Computed values

Calculations on melt-quenched amorphous SbTe (atomic ratio Sb:Te = 20:80) with r2SCAN with HSE06's shift (remark: a learned potential made the glass) yield a n (λ = 1550 nm) of 5.204.

Calculations on monoclinic SiP$_{2}$O$_{7}$ with r2SCAN yield a hole effective mass along the b axis of 2.8 m₀, a hole effective mass at 2° from the normal to the bc plane of 5.7 m₀ and a valence-band hole effective mass at an angle of 2° to c of 31 m₀.